Formula & Symmetry & Functional & Result \\
\hline
GaAg3Br4 & Pm-3m, no. 221 & HSE06 hybrid DFT & calculated band gap 0.00 eV \\
La3Ba2Sb3As & P6_3/mcm, no. 193 & r2SCAN meta-GGA & volume 34.6 Å³/atom \\